Calculated properties

| Compound | Space group | System | Functional | Third- to second-order force ratio F_3/F_2 in percent at classical thermal displacements | % of heat-carrying phonon scattering from 4ph processes | Coherence contribution to lattice thermal conductivity in percent |
|---|---|---|---|---|---|---|
| MgCdSe2 | Pc, no. 7 | at 300 K | r²SCAN+rVV10 | 24 | 14 | 3 |
| BaLa2Cr2O7 | I4/mmm, no. 139 | at 300 K | r²SCAN+U | 13 | 9 | 6 |